Computed values

According to HSE, Au4Ag9Li3Te8 (C2) has a calculated E_g (direct) of 0.74 eV and a calculated E_gap with SO coupling of 0.64 eV.

At the HSE level, PtK2Se2 (Immm) shows a calculated E_g (direct) of 2.63 eV.

According to HSE, K7NaSi8 (Pa-3) has a calculated E_g (direct) of 2.35 eV.

According to HSE, KCuS (Pnma) has a calculated E_g (direct) of 2.98 eV.